{"compound": "Al5 La3 O12", "space_group": "No. 230", "system": "temperature: 600", "method": "Boltzmann equation in PET-MAD, on a structure that the potential relaxed and DFT didn't", "mean lattice thermal conductivity at 600 K by the Boltzmann equation in a learned potential [W/(m K)]": 4.12, "lattice thermal conductivity in its best direction at 600 K by the Boltzmann equation in a learned potential [W/(m K)]": 4.12, "lattice thermal conductivity in its worst direction at 600 K by the Boltzmann equation in a learned potential [W/(m K)]": 4.12, "ratio of the best direction's lattice thermal conductivity to the worst's at 600 K by the Boltzmann equation in a learned potential": 1.00, "mean lattice thermal conductivity with one isotope of each element at 600 K by the Boltzmann equation in a learned potential [W/(m K)]": 4.12, "mean width of the phonons, as a share of their frequency, at 600 K by the Boltzmann equation in a learned potential [%]": 3.24}